First-principles data

r2SCAN+U predicts that elpasolite CrKRb2F6 has an other spins edge below the valence band top of 2.36 eV and an other spins edge above the conduction band bottom of 0.77 eV. r2SCAN gives AlZr2As in Amm2 a unscreened plasma energy of free electrons of 2.91 eV, a lowest plasmon of 17.68 eV, a sunlight absorbed by an opaque piece of 47 %, a daylight through a 10 nm film of 29 %, a width of hyperbolic range of 0.00 eV and a mean interband ε2 from 800 to 2500 nm of 37. HSE06 gives AlCuSeS(101) in I212121 (outermost layer S, subsurface Al, from the bulk band edges) a surface electron affinity of 3.78 eV. r2SCAN gives Ag2CuF6 in P21/c (at 300 K) a lattice thermal conductivity (a) of 1.8 W/(m K), a lattice thermal conductivity (b) of 1.7 W/(m K) and a lattice thermal conductivity (c) of 1.7 W/(m K). r2SCAN+rVV10 predicts that Ga4GeSb2Se in I-42m has a theoretical band gap of 0.37 eV. r2SCAN and r2SCAN+rVV10 gives La5AgTe8 in I-4 (remark: has imaginary modes) an electronic permittivity of 11.0, a refractive index of 3.31, a birefringence of 0.060, a reflectance below the gap of 0.287, an electronic polarisability of 81.9 Å³ per formula unit and a highest polar longitudinal frequency of 165 cm-1. r2SCAN gives In6PtBa2 in P-3m1 an electrons per atom (filled shells, Ba 5p) of 5.9, a band centre from the Fermi level (filled shells, Ba 5p) of -13.82 eV, an electrons per atom (filled shells, Pt 5d) of 9.0, a band centre from the Fermi level (filled shells, Pt 5d) of -3.26 eV, an electrons per atom (filled shells, In 5s) of 1.3 and a band centre from the Fermi level (filled shells, In 5s) of -5.17 eV. r2SCAN predicts that CaRh2GaGe in P4/nmm (remark: metallic, and in good metals electrons carry most of the heat) has a bulk over shear modulus of 3.13, a longitudinal sound speed of 4.96 km/s, a transverse sound speed of 2.35 km/s, a mean sound speed of 2.64 km/s, a Debye temperature of 301 K and a minimum lattice thermal conductivity of 0.79 W/(m K). r2SCAN predicts that MgBa2SbO6 in Fm-3m has a log moment slope with log volume of 0.22. LDA gives AgNaH2S2 in Pm a theoretical band gap of 1.41 eV. r2SCAN predicts that Cr4CoCuS8 in F-43m has a states at the Fermi level per eV per atom of its element (Cu 3d) of 0.72, a states at the Fermi level per eV per atom of its element (Co 3d) of 1.23, a states at the Fermi level per eV per atom of its element (Cr 3d) of 0.36 and a states at the Fermi level per eV per atom of its element (S 3p) of 0.43. HSE06 predicts that a film with its surfaces parallel to the (110) planes of Cu4RuY5 (about 7 Å thick) has a density of states within about 0.2 eV of the Fermi level of 0.609 states/eV per atom. r2SCAN gives Fe2Sr2O5 in Pbam (temperature: 300) (remark: without scattering by spins) a lattice thermal conductivity in its best direction at 300 K by the Boltzmann equation in r2SCAN of 4.68 W/(m K), a mean lattice thermal conductivity with one isotope of each element at 300 K by the Boltzmann equation in r2SCAN of 4.43 W/(m K), a lattice thermal conductivity along a at 300 K by the Boltzmann equation in r2SCAN of 4.56 W/(m K), a lattice thermal conductivity along b at 300 K by the Boltzmann equation in r2SCAN of 4.01 W/(m K) and a lattice thermal conductivity along c at 300 K by the Boltzmann equation in r2SCAN of 4.68 W/(m K). Measurements on CeRu4Sb12 (Im-3) find an optical gap of 0.05 eV (filled skutterudite, zero gap from resistivity, optical). r2SCAN+DMFT at 600 K with a fixed double counting and no 4f levels on trivalent Ce, paramagnetic predicts that CeRu4Sb12 in Im-3 has a paramagnet's gap by DMFT of 0.0 eV, an instantaneous local moment by DMFT of 1.378 μB and a mass enhancement by DMFT of 1.04. r2SCAN predicts that Ag3PdCa4 in P4/mmm has a states at the Fermi level of 0.58 per eV per atom. r2SCAN and r2SCAN+rVV10 predicts that HgYCsSe3 in Cmcm has an electronic permittivity of 5.62, an ionic permittivity of 6.94, a refractive index of 2.37, a birefringence of 0.434, a reflectance below the gap of 0.165 and an electronic polarisability of 26.8 Å³ per formula unit. r2SCAN shifted to the HSE06 gap predicts that AcBe2CsF8 in R-3 has a refractive index at long wavelengths of 1.43, an electronic permittivity of 2.04, a refractive index at 589 nm of 1.43, a birefringence at long wavelengths of 0.001, a birefringence at 589 nm of 0.001 and a Abbe number of 110. r2SCAN gives PtCaTeO6 in P312 an electron Frohlich coupling of 3.32, an electron polaron binding of 200 meV, an electron polaron mass of 5.4 m_e, a hole Frohlich coupling of 3.26, a hole polaron binding of 198 meV and a hole polaron mass of 5.5 m_e. r2SCAN predicts that SnAu3Ca2 in Pmm2 has a nearest neighbours (Au–Sn) of 2.68 Å, a nearest neighbours (Au–Au) of 2.76 Å and a nearest neighbours (Ca–Au) of 3.12 Å. r2SCAN gives HfCs3F8 in I-42m a theoretical band gap of 0.00 eV. r2SCAN gives V2Ti3N4 in C2/m a nearest neighbours (V–N) of 1.97 Å and a nearest neighbours (Ti–N) of 2.05 Å. HSE06 gives CsIrS2O8 in C2/m a theoretical least direct gap of 3.68 eV, a theoretical band gap with spin-orbit coupling of 3.66 eV and a theoretical least direct gap with spin-orbit coupling of 3.68 eV. r2SCAN+rVV10 predicts that amorphous silicon-nitrogen (42.9 at.% Si and 57.1 at.% N) (remark: a learned potential made the glass; this method failed its lab check; its conductivities tend to be low) has a Allen-Feldman thermal conductivity at 300 K of 1.53 W/(m K) and a thermal diffusivity at 300 K of 0.739 mm²/s. r2SCAN with HSE06 band edges gives a Li-site vacancy in Li3BO3 in P21/c (site 4e at 0.22 0.02 0.89, in the growth that favours it most) (remark: further charges may be stable) a formation energy with Fermi level at valence band top (charge 0) of 1.44 eV and a formation energy with Fermi level at valence band top (charge -1) of 3.18 eV.